Simulation summary

Calculations on KTaF6 (potassium hexafluorotantalate) (R-3m) with DFT (PBEsol) (remark: without LO-TO splitting) yield a highest optical phonon frequency at Γ of 679 cm^-1. Calculations on ordered CrW0.5Mo0.5N2 (P3m1) with PBEsol+DMFT yield a largest local d moment surviving at long times in the paramagnet of 0.978 μB and a largest instantaneous d-electron local moment of 2.100 μB. Calculations on Hg4NiF10 (C2/m) with hybrid DFT (HSE06) yield a maximum absolute local magnetic moment on Ni (atomic-sphere integration) of 1.76 μB. With DFT (r2SCAN), we obtain for La3Pt4 (R-3) a mean La on-site force constant of 86 N/m and a mean Pt on-site force constant of 60 N/m. Calculations on Sr2PdZn3 (Pmm2) with DFT (r2SCAN) yield an Im ε_inter at ħω = 0.5 eV of 57, an Im ε_inter at ħω = 0.75 eV of 36, an Im ε_inter at ħω = 1 eV of 25, an Im ε_inter at ħω = 1.25 eV of 17, an Im ε_inter at ħω = 1.5 eV of 12 and an Im ε_inter at ħω = 2 eV of 7.3. With r²SCAN+U, we obtain for MnCr2V3(PO4)6 (P1) a m*_DOS (electrons) of 21 m_e, a conduction band effective density of states Nc at 300 K of 2.4e+21 cm⁻³, an energy distance to the next-lowest conduction band with the same spin orientation of 0.01 eV, an effective mass of a hole (m*h) of 38 m_e, a hole density-of-states effective mass of 15 m_e and a hole effective density of states (Nv) at 300 K of 1.5e+21 cm⁻³. Calculations on TiRhPdSn (I-4m2) with DFT (r2SCAN) yield a computed band-gap energy of 0.00 eV. Calculations on a self-localized hole in pyrochlore scandium disilicate with DFT (r2SCAN) yield a trapping energy E_trap of 0.56 eV, an energy level above the valence band maximum of 1.68 eV and a structural distortion energy ΔE_dist of 1.12 eV. With r²SCAN+rVV10, we obtain for Cs2Ca2US6 (C2/m) an atomic volume of 30.9 A^3/atom. Calculations on ScCu2 (I4/mmm) with DFT (r2SCAN) yield a C11 of 141 GPa, a C12 of 102 GPa, a C13 of 86.9 GPa, a C33 of 180 GPa, a C44 of 50.3 GPa and a C66 of 98.8 GPa. Calculations on La3Cu2In3 (C2/m) with DFT (r2SCAN) yield a modulus of rigidity of 20.6 GPa, a Young's modulus of elasticity of 54.7 GPa, a Poisson's ratio (μ) of 0.33, a ρ_calc of 7.11 g/cm3, an inverse volume compressibility of 49.5 GPa and a universal elastic anisotropy index of 2.5. With DFT (r2SCAN), we obtain for LaCuO2 (P63/mmc) (-0.5% biaxial strain in the (0001) plane) a total energy per atom referenced to zero strain of 0.569 meV atom⁻¹ and an average in-plane stress (σxx + σyy)/2 (tensile > 0) of -0.873 GPa.